Computed values

Au2Bi2Sb (space group No. 166); r2SCAN+rVV10; energy of formation 0.0 eV/atom
Zr6N (space group No. 162); DFT-r2SCAN; nearest neighbours (Zr–N) 2.26 Å
Na2Ti2As2O (space group No. 139); B3LYP; computed least direct gap 0.97 eV
ThOs2B2 (space group No. 70); DFT-r2SCAN; plasma frequency 3.39 eV; rms Fermi velocity 5.00 ×10⁵ m/s; resistivity times mean free path 22.4 ×10⁻¹⁶ Ω m²; lowest plasma frequency 2.90 eV; highest plasma frequency 4.18 eV; resistivity times mean free path along best axis 15.2 ×10⁻¹⁶ Ω m²
BaAg2Te2 (space group No. 139); DFT-HSE06; computed band gap 1.5 eV
CaSc5Pt6 (space group No. 65); DFT-r2SCAN; nearest neighbours (Sc–Pt) 2.76 Å; nearest neighbours (Ca–Pt) 2.95 Å
Ba2ZnTeO6 (space group No. 225), conduction electrons; HSE06+SOC; Seebeck coefficient at 300 K (doping 1e+18 per cm³) -317 μV/K; Seebeck coefficient at 300 K (doping 1e+19 per cm³) -138 μV/K; Seebeck coefficient at 300 K (doping 1e+20 per cm³) -36 μV/K
CsNiScF6 (space group Imma); r2SCAN+U; net moment 0.0 μB/atom
In2Ti2O7 (space group No. 12), Ti_i; DD-RSH-CAM; transition level above valence band (+4/+3) 3.09 eV; transition level below conduction band (+4/+3) 3.06 eV; transition level above valence band (+1/0) 5.25 eV
C18H10O4 (space group No. 2); DFT-PBEsol (remark: doubtful: it includes the strain energy of another functional's geometry); energy of formation -0.2 eV/atom
Al2Se2Te (space group No. 109), -3% [100] uniaxial strain; DFT-PBEsol; energy relative to the unstrained cell 4.241 meV/atom; uniaxial stress, positive in tension -1.650 GPa
Ba2AlSb2 (space group No. 72); r2SCAN+rVV10; unscreened plasma energy of free electrons 2.29 eV; least unscreened plasma energy over polarisations 2.01 eV; lowest plasmon 9.85 eV; sunlight absorbed by an opaque piece 67 %; daylight through a 10 nm film 48 %; width of hyperbolic range 0.00 eV
TiPtCu2 (space group P4/mmm); DFT-PBEsol; elastic constant C13 159.3 GPa; elastic constant C33 203.3 GPa; elastic constant C44 44.47 GPa; Poisson's ratio (Hill average) 0.407
CaLa2Pd (space group No. 63); DFT-r2SCAN; site moments (Ca) 0.04 μB; site moments (La) 0.11 μB; site moments (Pd) 0.03 μB
MgB2GeN4 (space group No. 121); PBEsol+D3(BJ)-ATM; lowest optical phonon at the zone centre (negative if imaginary) 314.6 cm⁻¹; mean electronic relative permittivity 5.393; long-wavelength refractive index (mean over directions) 2.322; birefringence (extraordinary less ordinary index) 0.103
C28H22N8O6 (space group No. 2); r2SCAN+rVV10; mean Bader charge (C) 0.44 e; mean Bader charge (H) 0.14 e; mean Bader charge (O) -1.22 e; mean Bader charge (N) -1.03 e
Pt5B2 (space group C2/c); DFT-r2SCAN; unscreened plasma energy of free electrons 5.12 eV; plasmonic quality −ε1/ε2 at 633 nm 0.15; sunlight absorbed by an opaque piece 41 %; daylight through a 10 nm film 30 %; mean interband ε2 from 800 to 2500 nm 32
TaFeSi (space group No. 189); DFT-r2SCAN; mean spins with what they induce (Fe) 1.97 μB
Hf3Ge2 (space group No. 127); rev-vdW-DF2; volume 19 Å³/atom
C10H10Br2CdN2S2 (space group No. 43); r2SCAN+rVV10; energy above hull 198 meV/atom; cohesive energy 4.61 eV/atom; density 2.29 g/cm³
FrRbAt2 (space group R-3m); r2SCAN+rVV10 shifted to the HSE06 gap; refractive index at 589 nm (across c) 1.84; refractive index at 589 nm (along c) 1.85
Fe3Ga2 (space group No. 166); DFT-r2SCAN; density 7.44 g/cm³; energy above competing phases 64 meV/atom; cohesive energy 3.99 eV/atom; states at Fermi level 0.48 per eV per atom
Sc2O2Te (space group No. 139); DFT-r2SCAN; strongest infrared line 393 cm-1; strongest infrared line's intensity 3956 km/mol; total infrared intensity 6304 km/mol; highest polar longitudinal frequency 602 cm-1
ordered Nb2W0.5Mo2.5 (space group No. 123); DFT-r2SCAN; interband ε2 (3 eV) 21; interband ε2 (5 eV) 21